DFT results

Compound & Symmetry & Method & MAE (positive for easy axis) [meV/atom] & Magnetocrystalline anisotropy constant K (K > 0 for an easy axis) [MJ/m³] & Orbital magnetic moment μ_L of the most magnetic species [μ_B] \\
\hline
HfCoPdIn & P4/nmm & LDA & 0.037 & 0.371 & 0.068 \\